DFT results

| crystal | symmetry | experiment | theory | result |
|---|---|---|---|---|
| tetragonal TaCrIr₂ | #139 | - | r²SCAN | interband ε2 (0.5 eV) 51; interband ε2 (0.75 eV) 52; interband ε2 (1 eV) 48; interband ε2 (1.25 eV) 35; interband ε2 (1.5 eV) 30; interband ε2 (2 eV) 26 |
| sillenite Bi₁₂TiO₂₀ | - | band gap = 3.1 eV (sillenite, single crystal) | GW (G0W0@r²SCAN) | theoretical band gap 3.72 eV |